Calculations on PdSe2 (P21/c) with PBEsol+DMFT yield an electronic specific heat coefficient of 1.509 mJ/(mol K²). Calculations on orthorhombic Ag2Ga (Cmc2_1, orthorhombic) with DFT (r2SCAN) yield a convex hull distance ΔE_hull of 7 meV atom⁻¹, an E_coh of 2.86 eV atom⁻¹, a density of states at the Fermi level of 0.24 per eV per atom, a bare Sommerfeld coefficient of 1.68 mJ/(mol K²) and a ρ of 9.33 g/cm^3. Calculations on tetragonal LaNi2Al2 (P4/nmm, tetragonal) with DFT (r2SCAN) yield a convex hull distance ΔE_hull of 75 meV atom⁻¹, an E_coh of 4.60 eV atom⁻¹, a density of states at the Fermi level of 0.75 per eV per atom, a bare Sommerfeld coefficient of 8.80 mJ/(mol K²) and a ρ of 5.85 g/cm^3. Calculations on NaTbSe2 (R-3m) with r²SCAN+rVV10 yield a heat capacity at constant volume (50 K) of 37.2 J/(mol K), a heat capacity at constant volume (100 K) of 73.6 J/(mol K), a heat capacity at constant volume (200 K) of 92.0 J/(mol K), a heat capacity at constant volume (298 K) of 96.0 J/(mol K), a heat capacity at constant volume (600 K) of 98.8 J/(mol K) and a heat capacity at constant volume (1000 K) of 99.6 J/(mol K). With r²SCAN+rVV10, we obtain for amorphous Si69Al20Zr11 oxynitride with 31% N (remark: a learned potential made the glass) a S_vib at T = 300 K of 1.59 k_B per atom and a ZPE of 100 meV atom⁻¹. Calculations on V2SeS (Pmc21) with PBEsol+DMFT yield an electronic specific heat coefficient of 7.688 mJ/(mol K²). With DFT (r2SCAN), we obtain for orthorhombic GaAl2P3 (C222_1, orthorhombic) a lowest optical phonon frequency at Γ (imaginary shown as negative) of 107.0 1/cm, an average linear CTE at 300 K of 3.802 ppm/K, a Grüneisen parameter at 300 K of 0.607, a heat capacity Cp at 300 K of 125.34 J/(mol K) and a 298.15 K entropy of 131.16 J/(mol K). With DFT (r2SCAN), we obtain for tetragonal MnCo4 (I4/m, tetragonal) a convex hull distance ΔE_hull of 106 meV atom⁻¹, an E_coh of 4.41 eV atom⁻¹, a density of states at the Fermi level of 0.67 per eV per atom, a bare Sommerfeld coefficient of 7.90 mJ/(mol K²) and a ρ of 8.43 g/cm^3.